DFT results

Within rev-vdW-DF2, Mo3WS12 (P4) is found to have a conventional cell volume of 381.5 Å³, a number of formula units Z of 1 and a volume per atom of 23.85 Å³.

Within DFT (r2SCAN), La3Ni8Rh (R-3m) is found to have a cell volume (hexagonal axes) of 555.1 Å³ and a number of atoms in the cell of 36.